First-principles data

| Formula | Space group | Method | Result |
|---|---|---|---|
| La₃In | P6₃/mmc | r²SCAN | ΔE_hull 0.0 meV atom⁻¹; atomization energy per atom 3.94 eV atom⁻¹; density of states at the Fermi energy 1.10 per eV per atom; unrenormalized Sommerfeld coefficient γ0 10.40 mJ/(mol K²); volumetric mass density 6.69 g/cm^3 |
| NaZnF3 | Pnma | r²SCAN | heat capacity Cv at 50 K 21.0 J/(mol K); heat capacity Cv at 100 K 58.5 J/(mol K); heat capacity Cv at 200 K 96.5 J/(mol K); heat capacity Cv at 298 K 110.0 J/(mol K); heat capacity Cv at 600 K 120.5 J/(mol K); heat capacity Cv at 1000 K 123.5 J/(mol K) |
| Ti3InN | Pm-3m | PBEsol+DMFT at 600 K with a fixed double counting | proportion of states on the magnetic ions at the poorer edge of the DMFT band gap, defined as 0 if the gap is absent or set by a broad band 0.00 %; electronic heat capacity coefficient by DMFT 14.75 mJ/(mol K²) |
| Ti₄MnBe₃ | P4/mmm | r²SCAN | ΔE_hull 12 meV atom⁻¹; atomization energy per atom 4.33 eV atom⁻¹; density of states at the Fermi energy 0.38 per eV per atom; unrenormalized Sommerfeld coefficient γ0 7.12 mJ/(mol K²); volumetric mass density 4.44 g/cm^3 |